First-principles data

Li4Ni3SnO8 (C2/m)
functional: r²SCAN+U
conventional cell volume: 290.9 Å³
number of formula units Z: 2

GaKH3 (P21/c, no. 14)
functional: r2SCAN meta-GGA
volume of the conventional unit cell: 338.4 Å³
number of formula units Z: 4

SrCoSn3 (I4mm)
functional: r2SCAN meta-GGA
unit cell volume (Z = 2): 242.2 Å³

potassium metavanadate (Pbcm, no. 57)
functional: r²SCAN+D3
volume of the conventional unit cell (20 atoms): 305.2 Å³
volume per atom: 15.26 Å³

calcium tetrafluoroborate (P21, no. 4)
functional: r2SCAN meta-GGA
unit cell volume (22 atoms): 286.7 Å³

In3LiBa (I-4m2, no. 119)
functional: DFT (PBEsol)
volume of the unit cell (Z = 2): 278.8 Å³

TiZrBa2O6 (P4mm, no. 99)
functional: rigid-ion Morse (force field)
remark: doubtful
unit-cell volume: 138.5 Å³
number of atoms in the cell: 10

YAlSi2 (P-3m1)
functional: PBEsol+U
conventional cell volume (Z = 2): 153.4 Å³

V3Nb2Ti3Li4O16 (Cm, no. 8)
functional: r2SCAN meta-GGA
volume of the conventional unit cell: 583.5 Å³
number of atoms in the cell: 56

SnNi3 (Pmmn, no. 59)
functional: PET-OMat-S (machine-learned potential)
unit cell volume (8 atoms): 103.3 Å³

ZnCdHgO3 (P1)
functional: r2SCAN meta-GGA
volume of the unit cell (12 atoms): 179.6 Å³

In4PtRhY2 (Amm2, no. 38)
functional: r2SCAN meta-GGA
cell volume (16 atoms): 349.9 Å³

yavapaiite-type MoBaP2O8
functional: SevenNet-l3i5 (machine-learned potential)
unit cell volume: 358.5 Å³
number of formula units Z: 2

Zn3Si2GeP6 (C2, no. 5)
functional: HSE06 hybrid DFT
unit cell volume: 465.0 Å³
number of formula units Z: 2

Ru2Nb3N5 (R-3m)
functional: PET-MAD-S 1.6 (machine-learned potential)
cell volume (hexagonal axes): 307.2 Å³
number of atoms in the cell: 30

SrBeSbH (P3m1)
functional: r²SCAN+D3(BJ)-ATM
volume of the conventional unit cell: 75.42 Å³
number of formula units Z: 1